First-principles data

crystal  space group  method  result  experimental value
trigonal Ta3ReTc2  No. 164  DFT-r2SCAN  theoretical density 15.97 g/cc; E_compound − E_competing phases 1 meV/atom; E_coh per atom 7.88 eV/atom; electronic density of states at the Fermi level N(E_F) 0.20 per eV per atom  -
monoclinic Os3As4Te2  No. 14  DFT-r2SCAN  theoretical density 10.90 g/cc; E_compound − E_competing phases -32 meV/atom; E_coh per atom 4.76 eV/atom  -
trigonal Np2P  No. 164  DFT-PBE  theoretical density 15.41 g/cc; E_compound − E_competing phases -212 meV/atom; E_coh per atom 5.42 eV/atom; electronic density of states at the Fermi level N(E_F) 1.40 per eV per atom  -
Zr2PoO6  P-31m  DFT-r2SCAN  theoretical density 6.63 g/cc; E_compound − E_competing phases 122 meV/atom; E_coh per atom 6.14 eV/atom  -
orthorhombic Li2MnCl4  No. 74  r2SCAN+U  theoretical density 2.43 g/cc; E_compound − E_competing phases -5 meV/atom  -
orthorhombic Li3SbS4  No. 50  r2SCAN+rVV10  theoretical density 2.71 g/cc; E_coh per atom 3.32 eV/atom  -
hexagonal Hf3W2Ga3H  No. 193  DFT-r2SCAN  theoretical density 13.24 g/cc; E_compound − E_competing phases 55 meV/atom; E_coh per atom 5.49 eV/atom; electronic density of states at the Fermi level N(E_F) 0.58 per eV per atom  -
monoclinic Se2Cl2  No. 13  r2SCAN+D4  theoretical density 3.19 g/cc; E_compound − E_competing phases 55 meV/atom  -
hexagonal YPtAs  No. 186  DFT-r2SCAN  theoretical density 9.80 g/cc; E_compound − E_competing phases 15 meV/atom; E_coh per atom 5.59 eV/atom; electronic density of states at the Fermi level N(E_F) 0.24 per eV per atom  -
monoclinic SrCaVO4  No. 5  r2SCAN+U  theoretical density 4.56 g/cc; E_compound − E_competing phases 41 meV/atom  -
orthorhombic K2ZrF6  No. 31  DFT-r2SCAN  theoretical density 3.16 g/cc; E_compound − E_competing phases 27 meV/atom; E_coh per atom 5.08 eV/atom  K2ZrF6 (monoclinic, C2/c): density = 3.58 g/cm³
orthorhombic CuFeO2  No. 33  DFT-r2SCAN  theoretical density 5.44 g/cc; E_coh per atom 4.71 eV/atom  CuFeO2 (delafossite, R-3m): density = 5.503 g/cm³ (calculated from lattice constants, X-ray cell)
orthorhombic perovskite ScVO3  -  r2SCAN+U  theoretical density 4.62 g/cc; E_compound − E_competing phases 32 meV/atom  -
rock-salt YP  Fm-3m  r2SCAN+rVV10  theoretical density 4.38 g/cc; E_compound − E_competing phases -271 meV/atom; E_coh per atom 5.83 eV/atom; electronic density of states at the Fermi level N(E_F) 0.08 per eV per atom  density = 4.32 g/cm³ (X-ray), cohesive energy = 1051 kJ/mol (heats of formation)
Ba2LaTaO6  Cmc21  DFT-r2SCAN  theoretical density 5.99 g/cc; E_compound − E_competing phases 100 meV/atom; E_coh per atom 6.58 eV/atom  -
rhombohedral Ca4MnO5  No. 166  DFT-r2SCAN  theoretical density 3.74 g/cc; E_compound − E_competing phases 24 meV/atom; E_coh per atom 5.51 eV/atom  -
La2C3  C2/m  r2SCAN+rVV10  theoretical density 5.47 g/cc; E_compound − E_competing phases 175 meV/atom; E_coh per atom 6.47 eV/atom; electronic density of states at the Fermi level N(E_F) 0.23 per eV per atom  La2C3 (Pu2C3 type, I-43d): density = 6.07 g/cm³ (X-ray)
orthorhombic Ca4In2N  No. 65  r2SCAN+rVV10  theoretical density 3.90 g/cc; E_compound − E_competing phases -35 meV/atom; E_coh per atom 3.52 eV/atom; electronic density of states at the Fermi level N(E_F) 0.30 per eV per atom  Ca4In2N (tetragonal): density = 3.82 g/cm³ (X-ray density from lattice parameters)
tetragonal NaZnSb  No. 129  r2SCAN+rVV10  theoretical density 4.89 g/cc; E_compound − E_competing phases 11 meV/atom; E_coh per atom 2.26 eV/atom; electronic density of states at the Fermi level N(E_F) 0.08 per eV per atom  -
tetragonal LiCuF2  No. 123  DFT-PBE  theoretical density 4.066 g/cc; mean nearest-neighbour distance 2.060 Å; lattice parameter a 3.279 Å; unit cell dimension c 4.120 Å; average nearest-neighbor distance at the 6-coordinate Cu site 2.233 Å  -
tetragonal Rb3Au2  No. 127  DFT-r2SCAN  theoretical density 5.36 g/cc; E_coh per atom 2.07 eV/atom; electronic density of states at the Fermi level N(E_F) 0.41 per eV per atom  -
tetragonal ScPd5Be2  No. 139  DFT-PBEsol  theoretical density 9.38 g/cc; electronic density of states at the Fermi level N(E_F) 0.34 per eV per atom  -
NaLaVO4  I4mm  r2SCAN+U  theoretical density 5.18 g/cc; E_compound − E_competing phases 66 meV/atom  -
hexagonal Sc4CoC2O  No. 194  DFT-PBEsol  theoretical density 4.43 g/cc; electronic density of states at the Fermi level N(E_F) 0.23 per eV per atom  -